DFT results

Compound; Space group; Theory; Result
BaSrRh4Ge4; C2/m; DFT-PBEsol; "volume of the unit cell 387.9 Å³; number of atoms in the cell 20"
orthorhombic Mg8Ag2In; Imm2, no. 44; DFT (r2SCAN); "volume of the unit cell 464.2 Å³; number of atoms in the cell 22"
tetragonal Pb2FeNbO6; P4/mmm, no. 123; PET-OMat-S (machine-learned potential); "volume of the unit cell 133.2 Å³; number of formula units Z 1"
trigonal ZrTi4NbN6; P3m1, no. 156; hybrid DFT (HSE06); "volume of the unit cell 119.1 Å³; number of formula units Z 1"
monoclinic Hf2N2O; C2/c, no. 15; SevenNet-l3i5 (machine-learned potential); volume of the unit cell (Z = 4) 252.5 Å³
monoclinic AlMoO3(PO4); P21/c, no. 14; r2SCAN+rVV10; "volume of the unit cell 544.0 Å³; number of formula units Z 4"
cubic LiAsF6; Fm-3m, no. 225; DFT (r2SCAN); volume of the unit cell (32 atoms) 425.3 Å³
rhombohedral Sc3InS6; R3, no. 146; hybrid DFT (HSE06); "volume of the unit cell (hexagonal axes) 641.1 Å³; number of atoms in the cell 30"
monoclinic PdPt4; C2/m, no. 12; SevenNet-l3i5 (machine-learned potential); volume of the unit cell (Z = 2) 156.5 Å³
tetragonal RuNi2Al3; P4/mmm, no. 123; DFT-PBEsol; volume of the unit cell (Z = 1) 73.66 Å³
Li2TaVO6; P4/m; PET-OMat-S (machine-learned potential); "volume of the unit cell 107.9 Å³; number of atoms in the cell 10"
Sc3CoAl3Ge2; P-62m; DFT-PBEsol; "volume of the unit cell 148.4 Å³; number of formula units Z 1"
orthorhombic Pt2Si; Pnnm, no. 58; PET-OMat-S (machine-learned potential); "volume of the unit cell 93.56 Å³; number of formula units Z 2; volume per atom 15.59 Å³"
AlB2-type YB2; P6/mmm; PET-OMat-S (machine-learned potential); "volume of the unit cell (3 atoms) 36.27 Å³; volume per atom 12.09 Å³"
monoclinic Ca4CuNi3Si8; C2/m, no. 12; PET-OMat-S (machine-learned potential); volume of the unit cell (Z = 2) 570.7 Å³
monoclinic Sr3La2As4; C2/m, no. 12; DFT (r2SCAN); "volume of the unit cell 4637 Å³; number of formula units Z 16"
orthorhombic ordered Hf0.5Ti0.5Si; Amm2, no. 38; DFT (r2SCAN); "volume of the unit cell 127.2 Å³; number of atoms in the cell 8; volume per atom 15.90 Å³"
monoclinic ZrSSe; C2/m, no. 12; PBE+D3(BJ); volume of the unit cell (Z = 4) 278.7 Å³
HgInPSe; R3m; DFT (r2SCAN); volume of the unit cell (hexagonal axes, Z = 3) 328.6 Å³
monoclinic SrV2O6; C2/m, no. 12; hybrid DFT (HSE06); volume of the unit cell (Z = 2) 296.8 Å³
hexagonal CsPdBr3; P63/mmc, no. 194; DFT-PBEsol; "volume of the unit cell 289.0 Å³; number of atoms in the cell 10"
rhombohedral Sr4AgAu2Bi; R-3m, no. 166; DFT (r2SCAN); "volume of the unit cell (hexagonal axes) 749.2 Å³; number of formula units Z 3; volume per atom 31.22 Å³"
tetragonal LiBiCu2F8; I422, no. 97; DFT (r2SCAN); "volume of the unit cell 293.0 Å³; number of atoms in the cell 24"
TaMo4; I4/m; DFT-PBEsol; volume of the unit cell (10 atoms) 157.5 Å³